[DFT-r2SCAN] Ru₃AgO₁₂ in R3c, rhombohedral: electrons per atom (filled shells, Ag 4d) = 9.6, band centre from the valence band top (filled shells, Ag 4d) = -3.08 eV, electrons per atom (filled shells, Ru 4d) = 5.1, band centre from the valence band top (filled shells, Ru 4d) = -7.46 eV, electrons per atom (filled shells, O 2p) = 4.5, band centre from the valence band top (filled shells, O 2p) = -4.55 eV